- strontium orthoplumbate in P2_1/m: r2SCAN (remark: without LO-TO splitting) ω_max(Γ) 644 1/cm
- C4H12N4O6 in C2/c: r2SCAN+rVV10 average Bader volume of C 7.9 Å^3, average Bader volume of H 4.8 Å^3, average Bader volume of O 15.5 Å^3, average Bader volume of N 7.8 Å^3
- Hf4C2SiGe in P-6m2, (11-20) surface, d_slab = 8.1 Å: rev-vdW-DF2 (remark: doubtful: it includes the strain energy of another functional's geometry) E_surf 2.50 J/m²
- ordered Sr0.5Ca1.5Ge in Pmc2_1, Sr-on-Ca antisite (Sr(Ca)), 2b position, fractional coordinates 0.5, 0.43, 0.04, optimal growth conditions for forming the defect: r2SCAN with HSE06 band edges defect formation enthalpy with the Fermi energy at midgap -0.01 eV
- pyrochlore scandium pyrosilicate, applied [001]–[110] shear of +4.5%: PET-OMat-S (machine-learned potential) ΔE vs. the undeformed cell 7.417 meV/atom, shear stress component 5.628 GPa
- MgCd3Se2Te2 in Amm2: PBEsol ΔEf -0.59 eV atom⁻¹
- zirconium(I) chloride in R-3m: r2SCAN+rVV10 (remark: metallic, and in good metals electrons carry most of the heat) K/G 2.41, P-wave velocity VP 3.81 km s⁻¹, transverse sound velocity 1.97 km s⁻¹, Debye sound velocity vD 2.21 km s⁻¹, Debye temperature (ΘD) 232 K, minimal lattice thermal conductivity (k_min) 0.54 W/m·K
- Ba2AgBi in Fm-3m: r2SCAN+rVV10 (remark: without LO-TO splitting) ω_max(Γ) 85 1/cm
- PtTa2S2Se4 in P3m1: r2SCAN+rVV10 calculated E_gap 0.00 eV
- amorphous Al-doped SiO2 (13 cation % Al): HSE06 (remark: a learned potential made the glass) calculated energy gap including band tails 6.171 eV
- Ag2ZnSnS4 (110) on CuAlTe2 (001): r2SCAN+rVV10 with HSE06 band edges ΔEv (Ag2ZnSnS4 relative to CuAlTe2) -0.276 eV, ΔEc (Ag2ZnSnS4 relative to CuAlTe2) -1.06 eV
- diamond (001)–Ni4B3 interface: r2SCAN with HSE06 band edges (remark: this method failed its lab check) barrier height ΦBn 4.29 eV, barrier height ΦBp 1.01 eV
- Y5Sc5Si6 in Amm2: r2SCAN plasma frequency ωp 1.80 eV, root-mean-square Fermi velocity 2.16 ×10⁵ m/s, ρ0λ product 36.6 ×10⁻¹⁶ Ω m², smallest principal plasma frequency 1.69 eV, maximum plasma energy ħω_p 1.88 eV, product of resistivity and electron mean free path along the most favourable axis 31.6 ×10⁻¹⁶ Ω m²
- Ba2Co(PO4)2 in P2_1/c: r2SCAN+U Néel temperature TN 3.5 K, magnetic ordering temperature in the mean-field approximation 5.4 K, asymptotic Curie temperature -5.7 K, spin-wave bandwidth 0.95 meV, maximum magnon velocity v_max 0.55 km s⁻¹, slowest magnon speed 0.37 km s⁻¹
- MgAl2Se4 in I-42m, -1.5% biaxial strain in the (001) plane: LDA ε(0) 8.3
- a-TiO2, W substitutional on Ti (W(Ti)), site average: r2SCAN (remark: the same calculation in HSE06 failed its lab check; a learned potential made the glass) ε(2+/+) − Ev 2.70 eV, ε(+/0) − Ev 2.93 eV, ε(0/−) − Ev 2.87 eV, ε(2+/0) − Ev 2.82 eV, ε(+/−) − Ev 2.90 eV
- V10InGa in C2/m: r2SCAN density of electronic states g(E) within roughly 0.4 eV on either side of the Fermi level 0.901 states/eV per atom, maximum phonon frequency at Γ (simulation cell) 333.5 1/cm, alloy formation enthalpy from the Cmmm parent compounds V5In and V5Ga 9.861 meV/atom
- rhombohedral bismuth iodide: vdW-DF2 calculated E_gap 2.07 eV; vs experimental value: optical gap = 1.81 eV (298 K, absorption edge, 200 um thick, optical transmission)
- CaCoTeO6 in C2: r2SCAN+U shifted to the HSE06 gap direct optical absorption onset E_onset at 1 μm⁻¹ 2.93 eV, calculated absorption edge offset above Eg 0.06 eV, direct optical absorption onset E_onset at 10 μm⁻¹ 3.42 eV, coefficient of direct absorption for 589 nm light 0.00 per μm, ideal solar cell efficiency η (thickness L = 0.5 μm, direct absorption) 5.5 %
- Ge4SnSSe4 in R3m: r2SCAN (remark: doubtful: it relaxed to a cell whose proportions differ from the given one's by over 8%) mean atomic volume 24.2 Å^3/atom
- TiVF6 in R-3: r2SCAN+U shifted to the HSE06 gap calculated absorption edge offset above Eg 0.01 eV, direct optical absorption onset E_onset at 10 μm⁻¹ 1.41 eV
- MoAs2Te2 in R3m: r2SCAN+rVV10 density ρ 6.51 g/cm³, decomposition energy (negative if stable) 7 meV/atom, cohesive energy Ec 3.59 eV atom⁻¹
- Cs2IrO2Cl4 in I4/mmm: r2SCAN+rVV10 calculated E_gap 0.25 eV
- BiScIrO6 in P-31c: r2SCAN electric field gradient Vzz at Bi -7.29 ×10²¹ V/m², Bi quadrupolar asymmetry parameter ηQ 0.19, abs(CQ) for Bi 74.4 MHz, position of the highest-frequency peak in the bismuth NQR spectrum 12.4 MHz, electric field gradient Vzz at Sc 1.62 ×10²¹ V/m², Sc quadrupolar asymmetry parameter ηQ 0.06